compound & symmetry & theory & remark & result \\
\hline
BaNb4O6 & P4/mmm & r2SCAN meta-GGA & - & distance to the convex hull 0.0 meV/atom; energy of cohesion 6.74 eV per atom; total density of states (TDOS) at EF 0.21 per eV per atom; bare linear specific-heat coefficient γb 5.5 mJ/(mol K²); density ρ 6.96 g/cm³ \\
InGa2Sn2 & P4/mbm & r2SCAN meta-GGA & - & distance to the convex hull 169 meV/atom; energy of cohesion 2.75 eV per atom; total density of states (TDOS) at EF 0.48 per eV per atom; bare linear specific-heat coefficient γb 5.70 mJ/(mol K²); density ρ 6.80 g/cm³; formation energy with SOC 0.171 eV per atom \\
NpNa3O4 & Fmmm & r2SCAN meta-GGA & - & constant-volume heat capacity at 50 K 27.2 J/(mol K); constant-volume heat capacity at 100 K 78.4 J/(mol K); constant-volume heat capacity at 200 K 143.2 J/(mol K); constant-volume heat capacity at 298 K 168.8 J/(mol K); constant-volume heat capacity at 600 K 190.4 J/(mol K); constant-volume heat capacity at 1000 K 196.0 J/(mol K) \\
amorphous Co45Fe29B26 & - & r2SCAN meta-GGA & a learned potential made the glass & vibrational entropy at 300 K 2.84 k_B per atom; zero-point energy per atom 52.4 meV/atom \\
TiY2LaO & P4/mmm & PBEsol+DMFT & - & Sommerfeld coefficient 17.890 mJ/(mol K²) \\
Zr2S & P63/mmc & DFT (PBEsol) & - & lowest optical phonon frequency at Γ (imaginary shown as negative) 77.85 1/cm; mean coefficient of linear thermal expansion at T = 300 K 6.194 ppm/°C; CTE perpendicular to c at 300 K 5.015 ppm/°C; linear thermal expansivity along c at 300 K 8.551 ppm/°C; Grüneisen parameter at 300 K 1.206; heat capacity Cp at 300 K 70.20 J/(mol K) \\
Ge2B2O5 & P1 & r2SCAN meta-GGA & - & S_vib(50 K) 10.8 J/(mol K); S_vib(100 K) 38.7 J/(mol K); S_vib(200 K) 94.5 J/(mol K); S_vib(298 K) 143.1 J/(mol K); S_vib(600 K) 260.1 J/(mol K); S_vib(1000 K) 362.7 J/(mol K) \\
NbVRh6 & P4/mmm & r2SCAN meta-GGA & - & distance to the convex hull 14 meV/atom; energy of cohesion 5.96 eV per atom; total density of states (TDOS) at EF 0.51 per eV per atom; bare linear specific-heat coefficient γb 9.60 mJ/(mol K²); density ρ 11.33 g/cm³ \\